Cs2Ca2NpO6 in C2/m by r2SCAN+U => electrons per atom (filled shells, O 2p) 4.9, band centre from the valence band top (filled shells, O 2p) -1.57 eV
Ta2Fe3Ge in P63/mmc by r²SCAN => electrons per atom (filled shells, Ta 5d) 4.1, band centre from the Fermi level (filled shells, Ta 5d) -2.53 eV, electrons per atom (filled shells, Fe 3d) 6.8, band centre from the Fermi level (filled shells, Fe 3d) -2.76 eV, electrons per atom (filled shells, Ge 4s) 1.3, band centre from the Fermi level (filled shells, Ge 4s) -10.17 eV
TiAgIn2 in P4/mmm by r²SCAN => electrons per atom (filled shells, In 5p) 2.4, band centre from the Fermi level (filled shells, In 5p) -3.45 eV
NbCuAl in Amm2 by r²SCAN => electrons per atom (filled shells, Nb 4d) 4.4, band centre from the Fermi level (filled shells, Nb 4d) -1.62 eV, electrons per atom (filled shells, Cu 3d) 9.7, band centre from the Fermi level (filled shells, Cu 3d) -3.37 eV, electrons per atom (filled shells, Al 3p) 2.4, band centre from the Fermi level (filled shells, Al 3p) -3.34 eV